{"formula": "Al2CuIS3", "sg": "Cm", "xc": "r²SCAN+D4", "volume of the conventional unit cell (14 atoms) [Å³]": 308.3}